ordered K2Mg0.5Cd0.5Sn in P-6m2 was studied in r2SCAN, where its states at the Fermi level equals 0.012 per eV per atom.
ZrW2B4 in Immm was studied in r2SCAN, where its states at the Fermi level equals 0.28 per eV per atom.
Y2Rh2In in C2/c was studied in r2SCAN, where its states at the Fermi level equals 0.60 per eV per atom.
Within r2SCAN, Sc6AsS5 in C2/m is found to have a states at the Fermi level of 0.50 per eV per atom.